Computed values

CHGNet 0.3.0 (machine-learned potential) predicts that layered perovskite Sr2MoO4 (space group I4/mmm) has a unit-cell volume of 210.0 Å³ and a number of atoms in the cell of 14. r2SCAN meta-GGA gives C15b CaMgNi4 a volume of the conventional unit cell (24 atoms) of 335.0 Å³ and a volume per atom of 13.96 Å³. r2SCAN meta-GGA predicts that PdCu4Al5 (space group P4/mmm) has a unit cell volume of 132.1 Å³ and a number of formula units Z of 1. r²SCAN+D4 predicts that ZrGe2TeF6 (space group Amm2) has a volume of the unit cell (Z = 2) of 374.2 Å³ and a volume per atom of 18.71 Å³.